Computed values

Formula	Space group	Functional	Result
ZrCrSr2O6	I4/m	r2SCAN+U	antiferromagnetic transition temperature 45 K; mean-field ordering temperature 59 K; θCW -63 K; energy width of the spin-wave spectrum 16 meV; maximum magnon velocity 9.3 km/s; slowest spin-wave velocity vsw 6.4 km/s
Hg4NiF10	C2/m	r2SCAN+U	antiferromagnetic transition temperature 5.3 K; mean-field ordering temperature 12 K; θCW -11 K; energy width of the spin-wave spectrum 3.3 meV; maximum magnon velocity 1.5 km/s
CrMo2Si	Ama2	DFT (r2SCAN)	antiferromagnetic transition temperature 292 K; mean-field ordering temperature 422 K; energy width of the spin-wave spectrum 398 meV; maximum magnon velocity 77 km/s; slowest spin-wave velocity vsw 40 km/s
OsK3Rb2O6	C2/m	DFT (r2SCAN)	antiferromagnetic transition temperature 31 K; mean-field ordering temperature 44 K; θCW 6.1 K; energy width of the spin-wave spectrum 36 meV; maximum magnon velocity 11 km/s; slowest spin-wave velocity vsw 4.3 km/s
Mn2Cd3Te5	I-4m2	DFT (r2SCAN)	antiferromagnetic transition temperature 98 K; mean-field ordering temperature 185 K; θCW -197 K; energy width of the spin-wave spectrum 20 meV; maximum magnon velocity 9.9 km/s; slowest spin-wave velocity vsw 0.10 km/s
WNiLaNaO6	P2_1/m	r2SCAN+U	antiferromagnetic transition temperature 21 K; mean-field ordering temperature 26 K; θCW -23 K; energy width of the spin-wave spectrum 7.2 meV; maximum magnon velocity 4.6 km/s; slowest spin-wave velocity vsw 3.4 km/s
IrSr2NaO6	P2_1/c	DFT (r2SCAN)	antiferromagnetic transition temperature 72 K; mean-field ordering temperature 101 K; θCW 73 K; energy width of the spin-wave spectrum 40 meV; maximum magnon velocity 6.5 km/s; slowest spin-wave velocity vsw 2.5 km/s
CoGeF6	R-3	r2SCAN+U	antiferromagnetic transition temperature 1.8 K; mean-field ordering temperature 3.0 K; θCW -4.6 K; energy width of the spin-wave spectrum 0.65 meV; maximum magnon velocity 0.44 km/s; slowest spin-wave velocity vsw 0.11 km/s
NiSb2F8	C2/c	r2SCAN+U	antiferromagnetic transition temperature 1.4 K; mean-field ordering temperature 2.2 K; θCW -1.9 K; energy width of the spin-wave spectrum 0.60 meV; maximum magnon velocity 0.33 km/s; slowest spin-wave velocity vsw 0.17 km/s
Mo2GdCsO8	P2/c	DFT (r2SCAN)	antiferromagnetic transition temperature 0.12 K; mean-field ordering temperature 0.53 K; θCW -0.67 K; energy width of the spin-wave spectrum 0.044 meV; maximum magnon velocity 0.027 km/s
barium cuprate	P6_3/mmc	r2SCAN+U	antiferromagnetic transition temperature 16 K; mean-field ordering temperature 23 K; θCW 18 K; energy width of the spin-wave spectrum 28 meV; maximum magnon velocity 3.4 km/s; slowest spin-wave velocity vsw 1.4 km/s
FeGeF4	Pmn2_1	r2SCAN+U	antiferromagnetic transition temperature 6.9 K; mean-field ordering temperature 11 K; θCW -13 K; energy width of the spin-wave spectrum 1.6 meV; maximum magnon velocity 0.64 km/s; slowest spin-wave velocity vsw 0.31 km/s